Computed values

According to r2SCAN, a neutral missing O atom (VO) in Al3CuO6 [R-3] (O-rich) has a formation energy E_f of 2.27 eV.
According to r2SCAN, strontium dioxide [C2/c] (at 300 K) has a median heat-carrier MFP of 10 nm, a median phonon group velocity (heat-carrying modes) of 2.6 km/s and a median heat-carrier lifetime of 3.8 ps.
According to r2SCAN+rVV10, Ga2S3(010) with a cubic NbN(100) overlayer has a shortest nearest-neighbour distance across the interface of 2.51 angstrom.
At the r2SCAN+rVV10 level, C4H11NO2S [Pmn21] shows an enthalpy of formation of -0.38 eV per atom.
According to r2SCAN+rVV10, SnRb4S4 [P-43n] has a calculated minimum direct band gap with spin-orbit coupling of 3.00 eV.
At the r2SCAN+rVV10 level, melt-quenched amorphous Si0.68B0.32OxNy (N/(N+O) = 0.5) (remark: a learned potential made the glass) shows a mass density (ρ) of 2.444 g/cm^3, a Young's modulus of elasticity of 123.043 GPa, a mean coordination of the cations of 3.615, a mean bond length ⟨d⟩ of 1.620 angstrom and a formation energy per atom of -1.814 eV per atom.
At the r2SCAN level, SnNi2Sc2 [Immm] (remark: metallic, and in good metals electrons carry most of the heat) shows a Pugh ratio (K/G) of 3.48, a longitudinal sound velocity of 5.00 km/s, a transverse speed of sound of 2.28 km/s, a mean sound velocity vm of 2.57 km/s, a Debye temperature of 297 K and a minimum lattice thermal conductivity of 0.80 W/m·K.
At the WC level, LaAu2Zn2 [I4/mmm] (+1% uniaxial strain along [001]) shows an average volume per atom of 20.5 Å³/atom.
According to r2SCAN+rVV10 with HSE06 band edges, a N dopant on an O site (NO) in WO8P2 [C2/m] (site 4i at 0.37 0 0.19, in the growth that favours it most) has an E_f(q = +1, EF = E_VBM) of 1.94 eV, an E_f(q = 0, EF = E_VBM) of 2.73 eV and an E_f(q = -1, EF = E_VBM) of 4.43 eV.
According to PBEsol, ZnKRbO2 [I4mm] has a wavenumber of the lowest-lying optical phonon at the Brillouin zone centre (negative if imaginary) of 67.98 1/cm.
According to r2SCAN+rVV10, In2MgNaBr5 [Cmc2_1] has an abs(CQ) for Mg of 1.04 MHz and a highest-frequency Mg NQR line of 0.278 MHz.
At the r2SCAN+rVV10 level, IrBiS2 [P3m1] shows a N(EF) including spin-orbit coupling of 0.19 per eV per atom.